First-principles data

Task: estimate the AM05 result for Al2 O1 S7 W2 (Imm2).
Answer: cell volume V 426.2 Å³ and number of atoms in the cell 24

Q: What does HSE06 hybrid DFT give for Hg4 Pb3 S4 Sn1 (P3m1) (remark: doubtful: it relaxed to a cell whose proportions differ from the given one's by over 8%)?
A: The cell volume V (Z = 1) is 360.8 Å³ and the volume per atom is 30.06 Å³.

Q: What does r2SCAN+rVV10 give for Ce1 Pb1 S4 Tl2 (P2/m)?
A: The cell volume V (8 atoms) is 218.6 Å³.

Q: What does r2SCAN meta-GGA give for gallium niobate (GaNbO₄) (C2/m)?
A: The cell volume V is 298.6 Å³, the number of formula units Z is 4 and the volume per atom is 12.44 Å³.

Task: estimate the HSE06+D3 result for Cs1 O2 Tl1 (I4̄2d).
Answer: cell volume V 335.7 Å³ and number of atoms in the cell 16

Q: What does r2SCAN+U give for Ge1 Mo31 N1 O47 (P1)?
A: The cell volume V is 961.6 Å³ and the number of atoms in the cell is 80.

Q: What does AM05 give for Mo1 N2 Ru3 (P3m1)?
A: The cell volume V is 66.04 Å³, the number of formula units Z is 1 and the volume per atom is 11.01 Å³.

Q: What does r2SCAN+rVV10 give for Be2 Br6 Hg1 (C2/c)?
A: The cell volume V is 974.2 Å³ and the number of formula units Z is 4.

Task: estimate the rVV10 result for C₁₁H₆ClO₃P (P1̄).
Answer: cell volume V 488.0 Å³, number of formula units Z 2 and volume per atom 11.09 Å³

Task: estimate the HSE06 hybrid DFT result for Al3 As1 In1 N2 P1 (Cm).
Answer: cell volume V 265.0 Å³ and number of atoms in the cell 16

Task: estimate the r2SCAN meta-GGA result for Pb6CdS7 (I4/mmm).
Answer: cell volume V (28 atoms) 728.7 Å³

Task: estimate the r2SCAN meta-GGA result for Pd3Sn2Ge (Pnma).
Answer: cell volume V (24 atoms) 442.8 Å³ and volume per atom 18.45 Å³

Task: estimate the r2SCAN meta-GGA result for silica (SiO₂) (P6₄22).
Answer: cell volume V (9 atoms) 122.8 Å³

Q: What does r2SCAN+U give for Fe1 Li1 O6 Tb2 (R3̄)?
A: The cell volume V (hexagonal axes) is 311.4 Å³, the number of atoms in the cell is 30 and the volume per atom is 10.38 Å³.

Task: estimate the r2SCAN+rVV10 result for BaPdAlSi2 (I-4m2).
Answer: cell volume V (10 atoms) 199.4 Å³ and volume per atom 19.94 Å³

Task: estimate the DFT (PBE) result for Bi5 Co1 Dy3 (P6₃/mcm).
Answer: cell volume V 486.5 Å³, number of atoms in the cell 18 and volume per atom 27.03 Å³

Task: estimate the SG4 result for Al1 As1 In2 P2 (P3̄m1).
Answer: cell volume V (6 atoms) 116.1 Å³

Q: What does r2SCAN meta-GGA give for PtMn (P4/mmm)?
A: The cell volume V is 29.54 Å³ and the number of formula units Z is 1.

Task: estimate the r2SCAN meta-GGA result for Ca3 Ga1 La1 Sb4 (Cmcm).
Answer: cell volume V 1123 Å³ and number of formula units Z 4

Q: What does r2SCAN meta-GGA give for La1 Mg2 Pt1 (Cmcm)?
A: The cell volume V (Z = 4) is 375.4 Å³.

Task: estimate the rev-vdW-DF2 result for Si1 Ti2 (R3̄m).
Answer: cell volume V (hexagonal axes) 155.9 Å³ and number of formula units Z 3

Task: estimate the r2SCAN+rVV10 result for N2 Sn1 Zr1 (R3m).
Answer: cell volume V (hexagonal axes, 12 atoms) 189.7 Å³

Task: estimate the DFT (PBEsol) result for Ag1 Cl2 Cu1 (P4/mmm).
Answer: cell volume V (Z = 1) 72.80 Å³

Q: What does r2SCAN meta-GGA give for F6 Pt1 Sr1 (R3̄m)?
A: The cell volume V (hexagonal axes) is 319.0 Å³, the number of formula units Z is 3 and the volume per atom is 13.29 Å³.